Calculated properties

| Compound | Space group | System | Theory | Result |
|---|---|---|---|---|
| ScIrFeB$_2$ | I$\bar{4}$m2 | - | HSE06 | density of states within about 0.2 eV of the Fermi level 0.263 states/eV per atom; spin polarisation near the Fermi level 16.53 %; largest spin moment on one atom 2.773 μB |
| Ta$_3$Mn$_2$ | R$\bar{3}$m | - | r2SCAN | density of states within about 0.2 eV of the Fermi level 0.489 states/eV per atom |
| PdPtNi$_6$ | P$\bar{6}$m2 | spin-restricted | PBEsol+SOC | density of states within about 0.2 eV of the Fermi level 2.882 states/eV per atom; energy relative to the ferromagnetic start 44.03 meV per Ni atom |
| CuSn2 | C2/m | - | HSE06 | density of states within about 0.2 eV of the Fermi level 0.350 states/eV per atom |